crystal  space group  functional  remark  formation energy [eV/atom]
Mg2 Sb1 Te4 Tl1  R-3m  r2SCAN+rVV10  -  -0.6
In1 Ti2  I4/mmm  LAK  doubtful: it includes the strain energy of another functional's geometry  -0.1